Simulation summary

Crystal, Symmetry, System, Functional, Remark, Result
Ag3BO3, R-3c, "Be on B's site, in equilibrium with the phases into which the crystal would decompose", r2SCAN with HSE06 band edges, further charges may be stable, formation energy at the VBM for charge state 0 1.37 eV; formation energy at the VBM for charge state -1 2.23 eV
hafnium(IV) nitride, "C2/m, #12", "H at an interstitial site, growth conditions most conducive to defect formation", r2SCAN with HSE06 band edges, -, formation energy at the VBM for charge state +1 -0.79 eV; formation energy at the VBM for charge state 0 1.09 eV; formation energy at the VBM for charge state -1 3.62 eV
KNaNdTaO5, "P4/nmm, #129", "O-site N, 2c site (0.25, 0.25, 0.97), most favorable growth conditions for this defect", r2SCAN with HSE06 band edges, -, formation energy at the VBM for charge state +2 -0.86 eV; formation energy at the VBM for charge state 0 2.11 eV; formation energy at the VBM for charge state -1 4.02 eV
Ruddlesden-Popper Ca3Ti2O7, -, "interstitial O, growth conditions most conducive to defect formation", r2SCAN with HSE06 band edges, -, formation energy at the VBM for charge state +2 0.14 eV; formation energy at the VBM for charge state +1 0.77 eV; formation energy at the VBM for charge state 0 1.73 eV; formation energy at the VBM for charge state -1 4.66 eV; formation energy at the VBM for charge state -2 7.10 eV
Bi3Al5O12, Ia-3d, "Cr on Al's site, site 24d at 0.38 0 0.25, in the growth that favours it most", r2SCAN with HSE06 band edges, further charges may be stable, formation energy at the VBM for charge state +3 -3.06 eV; formation energy at the VBM for charge state +2 -2.18 eV; formation energy at the VBM for charge state +1 -0.99 eV; formation energy at the VBM for charge state 0 1.54 eV; formation energy at the VBM for charge state -1 4.47 eV; formation energy at the VBM for charge state -2 8.36 eV
ordered Cd0.25Zn0.75Te, "P-43m, #215", "Te vacancy, growth conditions most conducive to defect formation", r2SCAN+rVV10 with HSE06 band edges, -, formation energy at the VBM for charge state -4 10.18 eV
tantalum(V) nitride, "Cmcm, #63", "Ta-site Ru, at (0, 0.13, 0.56), Wyckoff 8f, μi from equilibrium with the crystal's decomposition phases", r2SCAN with HSE06 band edges, -, formation energy at the VBM for charge state -3 9.48 eV
CuAl3P2Se2, P-4m2, "P vacancy, in the growth that favours it most", r2SCAN with HSE06 band edges, further charges may be stable, formation energy at the VBM for charge state +1 3.19 eV; formation energy at the VBM for charge state 0 4.25 eV; formation energy at the VBM for charge state -1 5.20 eV; formation energy at the VBM for charge state -2 7.23 eV; formation energy at the VBM for charge state -3 9.25 eV
Nb3TeI7, "P3m1, #156", "I-site F, Wyckoff 3d, x = 0.83, y = 0.17, z = 0.74, chemical potentials from the competing phases the host would decompose into", r2SCAN+rVV10 with HSE06 band edges, -, formation energy at the VBM for charge state +1 0.39 eV; formation energy at the VBM for charge state 0 0.65 eV
Mg2SnSiP4, "I-4, #82", "antisite Mg on the Sn sublattice, growth conditions most conducive to defect formation", r2SCAN with HSE06 band edges, further charges may be stable, formation energy at the VBM for charge state -1 3.11 eV; formation energy at the VBM for charge state -2 4.03 eV
Cu2Al2Te3Se, "C2, #5", "Se-site F, growth conditions most conducive to defect formation", r2SCAN+rVV10 with HSE06 band edges, -, formation energy at the VBM for charge state +1 1.67 eV; formation energy at the VBM for charge state -1 4.13 eV
GaPoBr, "P21/c, #14", "antisite Br on the Po sublattice, growth conditions most conducive to defect formation", r2SCAN+rVV10 with HSE06 band edges, -, formation energy at the VBM for charge state +1 -0.22 eV; formation energy at the VBM for charge state -1 2.80 eV
C2H5NaO6P2Zn, "P21/c, #14", "O-site N, 4e site (0.38, 0.54, 0.08), in equilibrium with the decomposition products of the host", r2SCAN+rVV10 with HSE06 band edges, -, formation energy at the VBM for charge state +1 1.74 eV; formation energy at the VBM for charge state 0 2.18 eV; formation energy at the VBM for charge state -1 5.38 eV
silicon diselenide, "P21/c, #14", "Si-site Al, Wyckoff 4e, fractional coordinates (0.36, 0.2, 0.36), defect formation energy minimized over allowed chemical potentials", r2SCAN+rVV10 with HSE06 band edges, further charges may be stable, formation energy at the VBM for charge state 0 0.75 eV; formation energy at the VBM for charge state -1 1.62 eV
cadmium arsenate, "P21/c, #14", "H at an interstitial site, growth conditions most conducive to defect formation", r2SCAN with HSE06 band edges, -, formation energy at the VBM for charge state +1 -2.26 eV; formation energy at the VBM for charge state 0 1.21 eV; formation energy at the VBM for charge state -1 5.33 eV
RuP3, "P-1, #2", "P-site Si, 2i site at (0.16, 0.78, 0.34), under the growth conditions most favorable for the defect", r2SCAN with HSE06 band edges, -, formation energy at the VBM for charge state 0 1.38 eV; formation energy at the VBM for charge state -1 1.41 eV
alpha-tin monoselenide, -, "Sn vacancy, growth conditions most conducive to defect formation", r2SCAN+rVV10 with HSE06 band edges, further charges may be stable, formation energy at the VBM for charge state +2 1.66 eV; formation energy at the VBM for charge state +1 2.21 eV; formation energy at the VBM for charge state 0 1.57 eV; formation energy at the VBM for charge state -2 1.69 eV
Ga4TiO8, C2/m, "Ce on Ga's site, site 4i at 0.24 0 0.64, in the growth that favours it most", r2SCAN with HSE06 band edges, further charges may be stable, formation energy at the VBM for charge state +1 -1.06 eV
ordered InAs0.75P0.25, "Pmm2, #25", "antisite As on the In sublattice, under growth conditions most conducive to the defect, on the 1a site at (0, 0, 0)", r2SCAN+rVV10 with HSE06 band edges, further charges may be stable, formation energy at the VBM for charge state +2 0.59 eV; formation energy at the VBM for charge state +1 0.93 eV
ZnAlPSe, "R3m, #160", "Al-site Si, growth conditions most conducive to defect formation", r2SCAN with HSE06 band edges, -, formation energy at the VBM for charge state +1 -0.90 eV; formation energy at the VBM for charge state -1 4.16 eV
bismuth copper oxyselenide, "P4/nmm, #129", "Cu-site Ni, growth conditions most conducive to defect formation", r2SCAN with HSE06 band edges, -, formation energy at the VBM for charge state +1 -0.14 eV; formation energy at the VBM for charge state 0 0.74 eV; formation energy at the VBM for charge state -1 1.82 eV
ordered Mg0.5Cd0.5Te, "P-4m2, #115", "H at an interstitial site, growth conditions most conducive to defect formation", r2SCAN+rVV10 with HSE06 band edges, -, formation energy at the VBM for charge state +1 0.97 eV; formation energy at the VBM for charge state -1 3.30 eV
orthorhombic calcium tin oxide, -, "Ca-site La, growth conditions most conducive to defect formation", r2SCAN with HSE06 band edges, further charges may be stable, formation energy at the VBM for charge state +1 -3.10 eV; formation energy at the VBM for charge state 0 1.07 eV
BiInSe3, "R3m, #160", "In-site Fe, growth conditions most conducive to defect formation", r2SCAN+rVV10 with HSE06 band edges, -, formation energy at the VBM for charge state +1 0.76 eV; formation energy at the VBM for charge state 0 0.67 eV; formation energy at the VBM for charge state -1 1.30 eV; formation energy at the VBM for charge state -2 2.72 eV
indium monotelluride, "R3m, #160", "Te-site As, under growth conditions most conducive to the defect, on the 3a site at (0, 0, 0.49)", r2SCAN+rVV10 with HSE06 band edges, -, formation energy at the VBM for charge state 0 0.84 eV; formation energy at the VBM for charge state -1 0.87 eV
ordered Hf0.875Zr0.125O2, "P1, #1", "H at an interstitial site, growth conditions most conducive to defect formation", r2SCAN with HSE06 band edges, -, formation energy at the VBM for charge state +1 -1.78 eV; formation energy at the VBM for charge state -1 5.96 eV
Ga3AlP4, P-43m, "P on Ga's site, in the growth that favours it most", r2SCAN with HSE06 band edges, -, formation energy at the VBM for charge state +2 -0.31 eV; formation energy at the VBM for charge state +1 0.75 eV; formation energy at the VBM for charge state 0 2.13 eV; formation energy at the VBM for charge state -1 4.08 eV; formation energy at the VBM for charge state -2 6.53 eV
PZT 50/50, "I4mm, #107", "Ti vacancy, growth conditions most conducive to defect formation", r2SCAN with HSE06 band edges, -, formation energy at the VBM for charge state 0 5.76 eV; formation energy at the VBM for charge state -4 7.98 eV
silver copper sulfide, "Pnma, #62", "Cu vacancy, growth conditions most conducive to defect formation", r2SCAN with HSE06 band edges, -, formation energy at the VBM for charge state 0 0.63 eV; formation energy at the VBM for charge state -1 0.67 eV
barium zinc fluoride, "Cmc21, #36", "F-site S, under growth conditions most conducive to the defect, on the 4a site at (0, 0.08, 0.55)", r2SCAN with HSE06 band edges, further charges may be stable, formation energy at the VBM for charge state 0 2.50 eV; formation energy at the VBM for charge state -1 5.57 eV
C20H10F2N2O2, "P-1, #2", "F-site S, host decomposition products as atomic reservoirs", r2SCAN+rVV10 with HSE06 band edges, -, formation energy at the VBM for charge state -1 2.35 eV
CuPt-ordered InAs0.5P0.5, -, "antisite As on the P sublattice, growth conditions most conducive to defect formation", r2SCAN+rVV10 with HSE06 band edges, "Its formation energy is below zero at every Fermi level, so either the crystal takes up this defect in bulk, or a competing phase that would limit it isn't listed", formation energy at the VBM for charge state 0 -0.18 eV